Simulation summary

SnCoCdSe4 in I-4; PBEsol (remark: not the ground state); volume of the unit cell (Z = 2): 364.2 Å³
Mn3Co2F10 in C2/m; r2SCAN+U; cell volume: 375.0 Å³; number of atoms in the cell: 30; volume per atom: 12.50 Å³
Rh2CuSb in Fm-3m; r2SCAN+rVV10; unit cell volume (Z = 4): 231.5 Å³
rocksalt BiSc in Fm-3m; r2SCAN+rVV10; unit cell volume: 214.2 Å³; number of atoms in the cell: 8
Sc2Te3 in C2/c; HSE06; volume of the unit cell: 601.9 Å³; number of formula units Z: 4
SnAg5Se6 in C2/m; PBEsol; unit cell volume: 496.2 Å³; number of atoms in the cell: 24; volume per atom: 20.68 Å³
Ag3RhHf2 in P4mm; r2SCAN; unit-cell volume (Z = 1): 106.7 Å³
Al2RhFe in P4/mmm; MACE-MPA-0 (machine-learned potential); volume of the conventional unit cell: 50.25 Å³; number of formula units Z: 1
CdCN2 in R-3m; LDA; cell volume (hexagonal axes): 152.6 Å³; number of formula units Z: 3
AlZnAsSe in Pmm2; r2SCAN+rVV10; volume of the conventional unit cell (4 atoms): 90.32 Å³
RhRbP in P4/nmm; r2SCAN+rVV10; unit-cell volume: 171.2 Å³; number of atoms in the cell: 6; volume per atom: 28.53 Å³
NbScP2 in R-3m; MACE-MPA-0 (machine-learned potential); volume of the conventional unit cell (hexagonal axes, 12 atoms): 202.9 Å³
Pb4P in I4/mmm; PBEsol; unit cell volume (Z = 2): 271.2 Å³
FeScGe in P-62m; r2SCAN; volume of the unit cell: 147.2 Å³; number of atoms in the cell: 9
Ti4AlSnC2 in P-6m2; LAK; cell volume: 118.0 Å³; number of formula units Z: 1; volume per atom: 14.74 Å³
NiCuSi2 in I-4m2; r2SCAN; unit-cell volume: 402.6 Å³; number of atoms in the cell: 32